Calculated properties

We ran r2SCAN+U on FeInIrO6 (P-31c) and found that its electron eff. mass (ab plane) is 0.94 m0 and its c-axis electron effective mass is 2.3 m0.

We ran r2SCAN+rVV10 on EuSn3I8 (R-3m, No. 166) and found that its electron eff. mass (ab plane) is 0.28 m0 and its c-axis electron effective mass is 12 m0.

We ran r2SCAN+U on Mg2SnVO6 (P1) and found that its electron effective mass at 8° from the normal to the bc plane is 1.6 m0, its electron m* at 11° relative to [01−1] is 2.4 m0 and its electron m* at 13° relative to [011] is 2.9 m0.

When Rb2KPb2F7 (C2/m) is calculated with DFT-r2SCAN, the c-axis electron effective mass is 0.58 m0, the electron effective mass me* along the b direction is 0.75 m0 and the electron effective mass perpendicular to the bc plane is 0.89 m0.

When CsPr(SeO4)2 (P-3) is calculated with DFT-r2SCAN, the electron eff. mass (ab plane) is 0.61 m0 and the c-axis electron effective mass is 0.68 m0.

We ran r2SCAN+U on CaWBO5 (C2/c, No. 15) and found that its effective electron mass at 4° to the c direction is 0.99 m0, its electron effective mass at 4° from the normal to the bc plane is 2.5 m0 and its electron effective mass me* along the b direction is 5.5 m0.

We ran r2SCAN+rVV10 on KTmSnCl6 (P312, No. 149) and found that its electron eff. mass (ab plane) is 2.4 m0 and its c-axis electron effective mass is 3.6 m0.

We ran r2SCAN+rVV10 on GdI4 (C2/m, No. 12) and found that its effective electron mass at 8° to the a direction is 0.53 m0 and its electron effective mass in a direction tilted 8 degrees from the perpendicular to the ab plane is 3.8 m0.

When Li4Ge5O12 (P-1, No. 2) is calculated with DFT-r2SCAN, the electron effective mass in a direction tilted 13 degrees from the perpendicular to the ab plane is 0.43 m0, the electron effective mass me* (13° off the b-axis) is 0.45 m0 and the effective electron mass at 6° to the a direction is 0.49 m0.

We ran DFT-r2SCAN on Na4TbY3S8 (R-3m) and found that its electron eff. mass (ab plane) is 0.51 m0 and its c-axis electron effective mass is 0.73 m0.

We ran DFT-r2SCAN on Mg2ZnO3 (Cc, No. 9) and found that its electron effective mass in a direction tilted 12 degrees from the perpendicular to the ab plane is 0.33 m0 and its effective mass of electrons in the plane perpendicular to that direction is 0.34 m0.

When SrPuN2 (R-3m, No. 166) is calculated with DFT-r2SCAN, the electron eff. mass (ab plane) is 1.1 m0 and the c-axis electron effective mass is 0.50 m0.

When FeOF (Pmmn, No. 59) is calculated with r2SCAN+U+rVV10, the effective electron mass in the a direction is 1.7 m0.

We ran r2SCAN+rVV10 on Li2SrHfCl8 (P-1, No. 2) and found that its effective electron mass at 2° to the c direction is 1.2 m0, its electron effective mass m* along a direction tilted 15° from the reciprocal axis b* is 2.8 m0 and its electron effective mass at 5° from the normal to the bc plane is 34 m0.

When Mg4Co5Te3O18 (C2/c) is calculated with r2SCAN+U, the electron effective mass me* along the b direction is 0.40 m0, the electron effective mass in a direction tilted 11 degrees from the perpendicular to the ab plane is 0.41 m0 and the effective electron mass at 11° to the a direction is 0.44 m0.

When CsPuTaO6 (Imma) is calculated with DFT-r2SCAN, the c-axis electron effective mass is 2.1 m0, the effective electron mass in the a direction is 3.7 m0 and the electron effective mass me* along the b direction is 11 m0.

We ran DFT-r2SCAN on La3NiGaS7 (P6_3, No. 173) and found that its electron eff. mass (ab plane) is 9.3 m0 and its c-axis electron effective mass is 2.9 m0.

We ran r2SCAN+rVV10 on C12H10Cl2N6S2Zn (C2/c, No. 15) and found that its electron effective mass me* along the b direction is 2.1 m0, its electron m* at 9° relative to [101] is 7.0 m0 and its effective electron mass at 23° to the c direction is 20 m0.

We ran r2SCAN+rVV10 on h-BN (P63/mmc) and found that its electron eff. mass (ab plane) is 0.46 m0 and its c-axis electron effective mass is 2.7 m0.

We ran r2SCAN+rVV10 on C6H14O (C2/m) and found that its electron effective mass me* along the b direction is 0.87 m0, its electron m* at 29° relative to [101] is 1.2 m0 and its electron m* at 17° relative to [10−1] is 1.3 m0.

When CsTbBeSe3 (Cmcm, No. 63) is calculated with r2SCAN+rVV10, the effective electron mass in the a direction is 0.27 m0, the c-axis electron effective mass is 1.3 m0 and the electron effective mass me* along the b direction is 1.3 m0.